- MgZnSi2O6 in I222: DFT-r2SCAN hole effective mass mh* harmonically averaged over directions 2.455 mₑ, highest Gamma-point phonon wavenumber of the calculated cell 1129 1/cm, excess enthalpy over a mechanical mixture of Ibam ZnSiO3 and Ibam MgSiO3 -3.148 meV/atom
- Zr2Mn3Ni in R-3m: DFT-r2SCAN avg. Bader vol. (Zr) 15.9 Å³, avg. Bader vol. (Mn) 15.7 Å³, avg. Bader vol. (Ni) 16.9 Å³
- ordered AgTe0.5S1.5 in Cc, (010) facet, d_slab = 17.0 Å: DFT-HSE06 calculated Eg^dir 2.587 eV
- YSc5Se6 in C2/m: DFT-r2SCAN ε2 at 0.5 eV excluding the intraband (Drude) term 17, ε2 at 0.75 eV excluding the intraband (Drude) term 5.2, ε2 at 1 eV excluding the intraband (Drude) term 3.3, ε2 at 1.25 eV excluding the intraband (Drude) term 2.6, ε2 at 1.5 eV excluding the intraband (Drude) term 2.6, ε2 at 2 eV excluding the intraband (Drude) term 2.1
- C2H2BrN3 in Pbca: r²SCAN+rVV10 shifted to the HSE06 gap refractive index along the a axis at 589 nm 1.64, real part of the refractive index for E ∥ b at 589 nm 1.86, RI at 589 nm (along c) 1.78
- NbCuGaAl in Pmmm: DFT-r2SCAN Nb-4d N(EF) per eV per Nb atom 0.55, Cu-3d N(EF) per eV per Cu atom 0.068, Ga-4s N(EF) per eV per Ga atom 0.005, Ga-4p N(EF) per eV per Ga atom 0.10, Al-3p N(EF) per eV per Al atom 0.077
- HgZn3S2Se2 in Cmm2: HISS hole effective mass mh* harmonically averaged over directions 0.350 mₑ, Voigt–Reuss–Hill shear modulus 28.94 GPa, VRH-averaged elastic modulus E 76.38 GPa, ν_VRH 0.320, polycrystalline longitudinal elastic wave velocity vl 4.370 km s⁻¹, transverse sound velocity vt of the polycrystalline aggregate 2.251 km s⁻¹
- KHI2 in I4/mcm, (001) biaxial strain, ε = +1.5%: vdW-DF3-opt1 mean atomic volume 33 Å^3/atom